DFT results

GaMnNb (I4mm) by LDA (VWN) (remark: doubtful) -> net magnetic moment μ 0.0 μ_B/atom
SbSBr (Pnma), n-type conduction by HSE06 with spin–orbit coupling -> Seebeck coefficient at 300 K and a carrier concentration of 1e+18 cm⁻³ -558 uV/K, Seebeck coefficient at 300 K and a carrier concentration of 1e+19 cm⁻³ -361 uV/K, Seebeck coefficient at 300 K and a carrier concentration of 1e+20 cm⁻³ -171 uV/K, Seebeck coefficient at 300 K and a carrier concentration of 1e+21 cm⁻³ -24 uV/K
InCuSr2O3S (P4/nmm), -0.8% biaxial strain parallel to (001) by DFT (PBEsol) (remark: without LO-TO splitting) -> highest-frequency Γ mode without LO–TO splitting 670 1/cm
Ta2ZrGe2Si4 (C222) by MACE-MPA-0 (machine-learned potential) (remark: without LO-TO splitting) -> highest-frequency Γ mode without LO–TO splitting 349 1/cm
Ga2InScN4 (R-3m), V_Sc^{0} center, 32-site supercell by HSE12s -> computed largest E_g near the Fermi energy 1.780 eV, computed E_gap (HOMO-LUMO) 0.000 eV, net μ_spin per cell 2.995 μ_B, maximum site-projected spin moment 0.249 μ_B
MnCaCs2Cl6 (Fm-3m) by HSE06 hybrid DFT -> computed band gap 5.8 eV
WSi2N4/In2Se3-oct bilayer by HSE06 with r2SCAN's spin-orbit shift -> computed energy gap of In2Se3-oct 1.504 eV, computed energy gap of WSi2N4 2.730 eV
TiGeO4 (Cmmm) by r2SCAN+U+rVV10 -> G-modulus 133 GPa, modulus of elasticity in tension 339 GPa
Ama2 Sr2GeSe4(100) grown on P42/nmc HfO2(001) by r2SCAN+rVV10 -> work of separation W_sep 0.557 J/m², minimum distance across the interface d_min 2.45 angstrom, dipole potential step across the interface -1.50 eV
Y3Ge7 (Cmmm) by r2SCAN meta-GGA -> second-largest principal plasma energy ħω_p as a fraction of the largest 0.87, solar absorptance of a flat surface 33 %, T_vis (daylight, 10 nm thick film) 18 %, plasmonic figure of merit −ε′/ε″ at 633 nm 0.30, spectral reflectance at 633 nm 65 %, difference in reflectivity between polarization directions at a wavelength of 633 nm 14 points
PdNiEr3 (R3) by r2SCAN meta-GGA -> bulk modulus B 72 GPa
spinel LiTi2O4 (Fd-3m) by r2SCAN+DMFT at 600 K -> spectral weight on magnetic ions normalised to the total at the poorer edge of the DMFT energy gap, assigned 0 if there is no gap or a broad band sets it 0.00 %